Computed values

Task: estimate the PBEsol+DMFT result for orthorhombic NiCu (Pnma).
Answer: electronic heat capacity coefficient γ 7.312 mJ/(mol K²)

Q: What does r2SCAN meta-GGA give for tetragonal YFeRhGe2 (I-4m2)?
A: The energy above hull is 48 meV/atom, the cohesive energy is 5.07 eV/atom, the states at Fermi level is 0.36 per eV per atom, the unenhanced Sommerfeld coefficient is 4.20 mJ/(mol K²) and the density is 7.58 g/cm³.

Task: estimate the r2SCAN meta-GGA result for rhombohedral Zr2AuP (R-3m).
Answer: energy above hull 83 meV/atom, cohesive energy 5.57 eV/atom, states at Fermi level 0.40 per eV per atom, unenhanced Sommerfeld coefficient 3.72 mJ/(mol K²), density 8.50 g/cm³ and formation energy with spin-orbit coupling -1.038 eV/atom

Q: What does r2SCAN meta-GGA give for tetragonal Nb2Fe6B (I4/mmm)?
A: The energy above hull is 312 meV/atom, the cohesive energy is 5.12 eV/atom, the states at Fermi level is 0.74 per eV per atom, the unenhanced Sommerfeld coefficient is 15.57 mJ/(mol K²) and the density is 8.14 g/cm³.

Task: estimate the r2SCAN+rVV10 result for AgIn3Sb2Te2 (P-4m2).
Answer: vibrational entropy (50 K) 78.4 J/(mol K), vibrational entropy (100 K) 168.8 J/(mol K), vibrational entropy (200 K) 290.4 J/(mol K), vibrational entropy (298 K) 366.4 J/(mol K), vibrational entropy (600 K) 504.0 J/(mol K) and vibrational entropy (1000 K) 605.6 J/(mol K)

Q: What does r2SCAN+rVV10 give for amorphous Hf54Zr46 oxynitride with 50% N (remark: a learned potential made the glass)?
A: The vibrational entropy at 300 K is 2.39 k_B per atom and the zero-point energy is 68.0 meV/atom.

Task: estimate the r2SCAN meta-GGA result for tetragonal WNi2Cu (P4/mmm).
Answer: energy above hull 93 meV/atom, cohesive energy 5.24 eV/atom, states at Fermi level 0.52 per eV per atom, unenhanced Sommerfeld coefficient 4.88 mJ/(mol K²), density 12.61 g/cm³ and formation energy with spin-orbit coupling 0.054 eV/atom

Task: estimate the r2SCAN meta-GGA result for cubic YScIn2 (Fm-3m).
Answer: energy above hull 48 meV/atom, cohesive energy 3.78 eV/atom, states at Fermi level 0.38 per eV per atom, unenhanced Sommerfeld coefficient 3.60 mJ/(mol K²) and density 6.19 g/cm³

Q: What does PBEsol+DMFT give for tetragonal SrNi2Sb2 (I4/mmm)?
A: The electronic heat capacity coefficient γ is 6.455 mJ/(mol K²).

Task: estimate the r2SCAN meta-GGA result for CuZnF6 (P-31c).
Answer: energy above hull 45 meV/atom, cohesive energy 3.09 eV/atom, states at Fermi level 0.26 per eV per atom, unenhanced Sommerfeld coefficient 4.88 mJ/(mol K²) and density 4.53 g/cm³

Q: What does r2SCAN meta-GGA give for tetragonal Mg2Ag2Zn5Al (P4/mbm)?
A: The energy above hull is 111 meV/atom, the cohesive energy is 2.02 eV/atom, the states at Fermi level is 0.27 per eV per atom, the unenhanced Sommerfeld coefficient is 6.3 mJ/(mol K²) and the density is 6.10 g/cm³.

Q: What does PBEsol+DMFT give for tetragonal Ti4Fe (I4/m) (at 6 GPa)?
A: The electronic heat capacity coefficient γ is 20.290 mJ/(mol K²).